Calculated properties

Bi$_{2}$BrIS$_{2}$ (Pmm2) / DFT (LDA) (remark: doubtful: it relaxed to a cell whose proportions differ from the given one's by over 8%) / cell volume 185.4 Å³ / number of formula units Z 1